{"formula": "TlGeS2", "sg": "Pnma", "case": "N substitutional on S (N_S), 8d site (0.16, 0.5, 0.65), growth conditions most favorable to the defect", "xc": "r2SCAN+rVV10 with HSE06 band edges", "defect formation energy with EF halfway between the VBM and CBM [eV]": 1.97}